{"compound": "Cl1 Mn1 S2 Sb1", "space_group": "Pnma", "method": "r2SCAN+rVV10", "magnetic moment [μB/formula unit]": 0.00}
{"compound": "orthorhombic SiS₂", "method": "r2SCAN meta-GGA", "magnetic moment [μB/formula unit]": 0.00}
{"compound": "Co3Ni3Cd2N2", "space_group": "Pmmm", "method": "HSE06 hybrid DFT", "remark": "another spin order may be lower", "magnetic moment [μB/formula unit]": 4.44}
{"compound": "SrNi5", "space_group": "Cmcm", "method": "r2SCAN meta-GGA", "magnetic moment [μB/formula unit]": 2.83}
{"compound": "Co8 Mo1 Ti2 W1", "space_group": "P3m1", "method": "optPBE-vdW", "remark": "another spin order may be lower", "magnetic moment [μB/formula unit]": 5.86}
{"compound": "Ba2YCoO5", "space_group": "P21/c", "method": "r2SCAN+U", "magnetic moment [μB/formula unit]": 0.00}
{"compound": "Ge1 In1 S3", "space_group": "R-3", "method": "HSE06 hybrid DFT", "magnetic moment [μB/formula unit]": 0.00}
{"compound": "PrRuSn", "space_group": "Pnma", "method": "r2SCAN meta-GGA", "remark": "4f moments left out", "magnetic moment [μB/formula unit]": 0.00}
{"compound": "AgCuIn2S4", "space_group": "I-4", "method": "r2SCANh", "magnetic moment [μB/formula unit]": 0.00}
{"compound": "Al1 C1 K1 S6 Si3", "space_group": "R3m", "method": "r2SCAN+rVV10", "magnetic moment [μB/formula unit]": 0.00}
{"compound": "tetrataenite (FeNi)", "method": "DFT-LDA", "magnetic moment [μB/formula unit]": 3.19}
{"compound": "Au2 Be2 Pb1", "space_group": "I4/mmm", "method": "r2SCAN meta-GGA", "magnetic moment [μB/formula unit]": 0.00}
{"compound": "La1 Sc1 Zn2", "space_group": "Fm-3m", "method": "r2SCAN meta-GGA", "magnetic moment [μB/formula unit]": 0.45}
{"compound": "Co1 Pd3", "space_group": "Pmm2", "method": "r2SCAN meta-GGA", "magnetic moment [μB/formula unit]": 3.0}
{"compound": "Ca2 P2 Th1", "space_group": "R-3m", "method": "r2SCAN+rVV10", "magnetic moment [μB/formula unit]": 0.00}
{"compound": "Cl2 Hg1", "space_group": "Pnma", "method": "r2SCAN+rVV10", "magnetic moment [μB/formula unit]": 0.00}